DFT results

Crystal & Symmetry & Functional & Result \\
\hline
Nb$_{4}$RuIr$_{3}$ & No. 47 & r2SCAN & Nb 4d PDOS at E$_{F}$ (states/eV/Nb atom) 0.95; Ru 4d PDOS at E$_{F}$ (states/eV/Ru atom) 0.72; Ir 5d PDOS at E$_{F}$ (states/eV/Ir atom) 0.45 \\
Cs$_{4}$AuBr$_{7}$ & No. 12 & r2SCAN+rVV10 & Au 5d PDOS at E$_{F}$ (states/eV/Au atom) 0.27; Br 4p PDOS at E$_{F}$ (states/eV/Br atom) 0.093 \\
La$_{3}$Rh$_{4}$Zn$_{7}$ & No. 12 & r2SCAN & La 5d PDOS at E$_{F}$ (states/eV/La atom) 0.65; La 4f PDOS at E$_{F}$ (states/eV/La atom) 0.077; Rh 4d PDOS at E$_{F}$ (states/eV/Rh atom) 0.40; Zn 3d PDOS at E$_{F}$ (states/eV/Zn atom) 0.009 \\
Ba$_{5}$Ti$_{4}$TaO$_{15}$ & No. 65 & r2SCAN+U & Ba 5d PDOS at E$_{F}$ (states/eV/Ba atom) 0.011; Ti 3d PDOS at E$_{F}$ (states/eV/Ti atom) 0.49; Ta 5d PDOS at E$_{F}$ (states/eV/Ta atom) 0.12; O 2p PDOS at E$_{F}$ (states/eV/O atom) 0.010 \\
Ba$_{2}$Cu$_{5}$Al$_{5}$ & No. 38 & r2SCAN & Ba 5d PDOS at E$_{F}$ (states/eV/Ba atom) 0.58; Cu 3d PDOS at E$_{F}$ (states/eV/Cu atom) 0.066; Al 3p PDOS at E$_{F}$ (states/eV/Al atom) 0.28 \\
Yb2S3 & Ia-3 & r2SCAN+rVV10 & Yb 5d PDOS at E$_{F}$ (states/eV/Yb atom) 0.020; Yb 4f PDOS at E$_{F}$ (states/eV/Yb atom) 0.61; S 3p PDOS at E$_{F}$ (states/eV/S atom) 0.17 \\
Fe$_{2}$Pd$_{6}$Zn & No. 69 & r2SCAN & Fe 3d PDOS at E$_{F}$ (states/eV/Fe atom) 0.54; Pd 4d PDOS at E$_{F}$ (states/eV/Pd atom) 0.20; Zn 3d PDOS at E$_{F}$ (states/eV/Zn atom) 0.006 \\
La$_{2}$RuCu & No. 225 & r2SCAN & La 5d PDOS at E$_{F}$ (states/eV/La atom) 0.57; La 4f PDOS at E$_{F}$ (states/eV/La atom) 0.090; Ru 4d PDOS at E$_{F}$ (states/eV/Ru atom) 0.66; Cu 3d PDOS at E$_{F}$ (states/eV/Cu atom) 0.079 \\
Tb$_{2}$RuGe$_{2}$ & No. 12 & r2SCAN & Tb 5d PDOS at E$_{F}$ (states/eV/Tb atom) 0.73; Ru 4d PDOS at E$_{F}$ (states/eV/Ru atom) 0.66; Ge 4s PDOS at E$_{F}$ (states/eV/Ge atom) 0.018; Ge 4p PDOS at E$_{F}$ (states/eV/Ge atom) 0.23 \\
LaY6Sc2 & P-62m & r2SCAN & La 5d PDOS at E$_{F}$ (states/eV/La atom) 1.02; La 4f PDOS at E$_{F}$ (states/eV/La atom) 0.11; Y 4d PDOS at E$_{F}$ (states/eV/Y atom) 1.03; Sc 3d PDOS at E$_{F}$ (states/eV/Sc atom) 1.31 \\
Ni$_{6}$Ge$_{5}$ & No. 12 & r2SCAN & Ni 3d PDOS at E$_{F}$ (states/eV/Ni atom) 0.32; Ge 4s PDOS at E$_{F}$ (states/eV/Ge atom) 0.040; Ge 4p PDOS at E$_{F}$ (states/eV/Ge atom) 0.19 \\
Au & R-3m & r2SCAN & Au 5d PDOS at E$_{F}$ (states/eV/Au atom) 0.086 \\
YZrGa$_{6}$ & No. 123 & r2SCAN & Y 4d PDOS at E$_{F}$ (states/eV/Y atom) 0.27; Zr 4d PDOS at E$_{F}$ (states/eV/Zr atom) 0.42; Ga 4s PDOS at E$_{F}$ (states/eV/Ga atom) 0.072; Ga 4p PDOS at E$_{F}$ (states/eV/Ga atom) 0.16 \\
LaRh$_{4}$O$_{8}$ & No. 12 & r2SCAN & La 5d PDOS at E$_{F}$ (states/eV/La atom) 0.028; La 4f PDOS at E$_{F}$ (states/eV/La atom) 0.015; Rh 4d PDOS at E$_{F}$ (states/eV/Rh atom) 0.30; O 2p PDOS at E$_{F}$ (states/eV/O atom) 0.088 \\
Ca3Pd2Al3 & Pnma & r2SCAN & Ca 3d PDOS at E$_{F}$ (states/eV/Ca atom) 0.37; Pd 4d PDOS at E$_{F}$ (states/eV/Pd atom) 0.17; Al 3p PDOS at E$_{F}$ (states/eV/Al atom) 0.63 \\
ScHfNi$_{2}$Sn$_{2}$ & No. 156 & r2SCAN & Sc 3d PDOS at E$_{F}$ (states/eV/Sc atom) 0.75; Hf 5d PDOS at E$_{F}$ (states/eV/Hf atom) 0.89; Ni 3d PDOS at E$_{F}$ (states/eV/Ni atom) 0.68; Sn 5s PDOS at E$_{F}$ (states/eV/Sn atom) 0.010; Sn 5p PDOS at E$_{F}$ (states/eV/Sn atom) 0.34 \\
Cr$_{4}$P$_{3}$ & No. 12 & r2SCAN & Cr 3d PDOS at E$_{F}$ (states/eV/Cr atom) 0.62; P 3p PDOS at E$_{F}$ (states/eV/P atom) 0.12 \\
Ti$_{5}$TaRh$_{6}$ & No. 71 & r2SCAN & Ti 3d PDOS at E$_{F}$ (states/eV/Ti atom) 0.64; Ta 5d PDOS at E$_{F}$ (states/eV/Ta atom) 0.74; Rh 4d PDOS at E$_{F}$ (states/eV/Rh atom) 0.24 \\
ScAgGa & No. 194 & r2SCAN & Sc 3d PDOS at E$_{F}$ (states/eV/Sc atom) 1.09; Ag 4d PDOS at E$_{F}$ (states/eV/Ag atom) 0.10; Ga 4s PDOS at E$_{F}$ (states/eV/Ga atom) 0.019; Ga 4p PDOS at E$_{F}$ (states/eV/Ga atom) 0.42 \\
PdAsS & No. 29 & r2SCAN & Pd 4d PDOS at E$_{F}$ (states/eV/Pd atom) 0.57; As 4s PDOS at E$_{F}$ (states/eV/As atom) 0.13; As 4p PDOS at E$_{F}$ (states/eV/As atom) 0.35; S 3p PDOS at E$_{F}$ (states/eV/S atom) 0.46 \\
ScZrCoZn & No. 216 & r2SCAN & Sc 3d PDOS at E$_{F}$ (states/eV/Sc atom) 0.64; Zr 4d PDOS at E$_{F}$ (states/eV/Zr atom) 0.92; Co 3d PDOS at E$_{F}$ (states/eV/Co atom) 0.21; Zn 3d PDOS at E$_{F}$ (states/eV/Zn atom) 0.016 \\
C14 HfFe$_{2}$ & No. 194 & r2SCAN & Hf 5d PDOS at E$_{F}$ (states/eV/Hf atom) 0.47; Fe 3d PDOS at E$_{F}$ (states/eV/Fe atom) 0.40 \\
Hf$_{2}$Fe$_{3}$Ru & No. 194 & r2SCAN & Hf 5d PDOS at E$_{F}$ (states/eV/Hf atom) 0.41; Fe 3d PDOS at E$_{F}$ (states/eV/Fe atom) 0.50; Ru 4d PDOS at E$_{F}$ (states/eV/Ru atom) 0.48 \\
ScZr2 & C2/m & r2SCAN & Sc 3d PDOS at E$_{F}$ (states/eV/Sc atom) 0.82; Zr 4d PDOS at E$_{F}$ (states/eV/Zr atom) 0.75 \\